crystal	space group	system	method	remark	result	experimental value
triclinic C22H12N2O2S	P-1	-	r2SCAN+rVV10	-	E_hull 243 meV/atom; atomisation energy per atom 5.57 eV atom⁻¹; crystal density 1.61 g cm⁻³	-
tetragonal TaNbAu (001) surface	P4/nmm	-	r2SCAN	on (001), O next to Nb, H to Au and Nb	adsorption energy ΔE_ads of H2O dissociated into neighboring fragments, calculated with r2SCAN -0.48 eV	-
Mg8Ag2Sn	C2/m	119Sn Mössbauer spectrum	r2SCAN	-	Sn Mössbauer shift δ (w.r.t. CaSnO3 or SnO2) 2.19 mm/s; Sn quadrupole splitting -0.94 mm/s; principal component of the electric field gradient at the tin site 11.2 ×10²¹ V/m²; electric field gradient asymmetry η at the tin nucleus 0.28	-
tetragonal ordered Mg0.5Zn0.5Te	I-42d	Sm substituting for Zn (Sm_Zn), at the chemical potential limit most favorable to the defect	r2SCAN+rVV10 with HSE06 band edges	further charges may be stable	formation energy (charge +1, Fermi level at VBM) 0.17 eV; formation energy (charge 0, Fermi level at VBM) 2.42 eV; formation energy (charge -1, Fermi level at VBM) 5.43 eV; formation energy (charge -2, Fermi level at VBM) 8.64 eV	-
monoclinic Zn2Ni9O13	C2/m	-	HSE06	-	theoretical band gap Eg 0.00 eV	-
monoclinic Ba2Cu2HfS5	C2/m	-	r2SCAN shifted to the HSE06 gap	-	theoretical absorption onset relative to the band gap 0.30 eV; optical absorption edge at 10 μm⁻¹ (direct transitions only) 2.99 eV; optical absorption coefficient for vertical transitions at a wavelength of 589 nm 2.9 per μm; photovoltaic efficiency limit of a 0.5 μm film from direct optical transitions 22.0 %	-
C36 TiCr2	P63/mmc	-	r2SCAN	-	per-atom electron population of the occupied Ti(3d) states 2.8; occupied Ti 3d band center relative to the Fermi level -1.39 eV; per-atom electron population of the occupied Cr(3d) states 5.2; occupied Cr 3d band center relative to the Fermi level -1.77 eV	-
monoclinic KLiCd3O4	Cm	in the KLiZn3O4 lattice	r2SCAN	-	me* 0.31 m0	-
tetragonal Zr4IrPt	P4/mcc	-	r2SCAN	-	unscreened intraband plasma energy 2.52 eV; smallest principal value of unscreened ħω_p 2.42 eV; lowest plasmon energy ħω_pl 15.06 eV; quasi-static Q_LSPR (−ε1/ε2) at 633 nm 0.24; opaque-surface solar absorptance α_sol 38 %; visible light transmittance of a 10 nm film 24 %	-
Pm-3m SrTiO3(110) on R3c BiFeO3(11-20)	-	-	r2SCAN+rVV10 with HSE06 band edges	-	VBM of SrTiO3 relative to BiFeO3 -0.358 eV; CBM of SrTiO3 relative to BiFeO3 -0.402 eV	the interface of SrTiO3 with BiFeO3: valence band offset 1 eV (BiFeO3's edge is the higher)
monoclinic Rb3K2AgBr6	C2/m	-	r2SCAN+rVV10	-	⟨q_Bader⟩(Rb) 0.83 e; ⟨q_Bader⟩(K) 0.83 e; ⟨q_Bader⟩(Ag) 0.55 e; ⟨q_Bader⟩(Br) -0.78 e	-
BaVC	P4/nmm	-	r2SCAN	-	average volume per atom 26.6 A^3/atom	-
NiTiO3	P1	-	HSE06	-	maximum absolute local magnetic moment on Ni (atomic-sphere integration) 1.71 Bohr magnetons	NiTiO3 (R-3): ordered moment 2.3 μB (for Ni, neutron diffraction)
tetragonal La2PdO5	I4/m	-	r2SCAN	-	elastic stiffness C16 -12.7 GPa	-
BaYAuSe3	P21/m	-	r2SCAN+rVV10	-	Au–Se nearest-neighbor distance 2.64 Å; Y–Se nearest-neighbor distance 2.84 Å; Ba–Se nearest-neighbor distance 3.25 Å	-
hexagonal LaPtZn	P-62m	-	r2SCAN	-	CIELAB lightness 80; CIELAB a* -6; CIE b* 18; CIELAB chroma C* 19	-
cubic ordered Ga0.25Al0.75As	P-43m	As on the Ga site (As_Ga), at the chemical potential limit most favorable to the defect	r2SCAN with HSE06 band edges	-	formation energy ΔEf with the Fermi level at the center of the bandgap 1.48 eV	-
tetragonal BaSrTiO4	I4mm	holes in the valence band	HSE06 + SOC	-	maximum PF/τ at room temperature 28 ×10¹⁰ W/(m K² s); maximum PF/τ at 600 K 46 ×10¹⁰ W/(m K² s); maximum PF/τ at 900 K 51 ×10¹⁰ W/(m K² s)	-
orthorhombic Fe5Ni	Cmmm	-	r2SCAN	-	elastic shear modulus 77.8 GPa; modulus of elasticity 205 GPa; ν 0.32; crystal density 8.05 g cm⁻³; modulus of hydrostatic compression 185 GPa; elastic anisotropy index Aᵁ 1.1	-
Ta2Fe3Al	P63/mmc	-	r2SCAN	-	ρλ along the worst axis 33.7 ×10⁻¹⁶ Ω m²	-
AgAu2Al3O6	C2/m	(100) surface	r2SCAN	-	γ_surf 1.02 J m⁻²	-
orthorhombic SrAgAsO4	Cmcm	Li substituting for Sr (Li_Sr), μi fixed by the host's decomposition phases	r2SCAN with HSE06 band edges	further charges may be stable	formation energy (charge 0, Fermi level at VBM) 0.78 eV; formation energy (charge -1, Fermi level at VBM) 2.09 eV	-
tetragonal ZrTiSi	P4/nmm	-	mBEEF	-	average DOS within approximately ±0.2 eV of the Fermi level 0.749 states/eV per atom	-
monoclinic KLaSiSe4	P21	-	r2SCAN+rVV10 and r2SCAN	-	elastic stiffness C46 -0.6 GPa	-